First-principles data

r²SCAN+rVV10 gives Ge1 Te4 Y4 in C2/m (at 600 K) a frequency below which heat is carried (50%) of 42 cm-1 and a frequency below which heat is carried (90%) of 104 cm-1. r²SCAN gives O7 Pd2 Sc2 in Fd-3m (at 300 K) a frequency below which heat is carried (50%) of 65 cm-1 and a frequency below which heat is carried (90%) of 159 cm-1.